Simulation summary

cadmium silicon phosphide [P-4m2, tetragonal] by r²SCAN+rVV10 -> bulk modulus 85 GPa [observed: CdSiP2 (chalcopyrite, I-42d): bulk modulus 97 GPa]
RuGa2 [P4/mmm, tetragonal] by PBEsol -> bulk modulus 146 GPa
C8H6ClF3N2O4 [P-1] by r²SCAN+rVV10 -> bulk modulus 14 GPa
C7H10N2O5 [P21, monoclinic] by r²SCAN+rVV10 -> bulk modulus 24 GPa
InGa3P3Sb [R3m] by GFN1-xTB (tight binding) -> bulk modulus 68 GPa
Er(IO3)3 [P21/c, monoclinic] by r²SCAN -> bulk modulus 22 GPa
V5Ru6Si [P2/m, monoclinic] by r²SCAN -> bulk modulus 267 GPa
Sc3Pt2Au [P4/mmm] by r²SCAN -> bulk modulus 138 GPa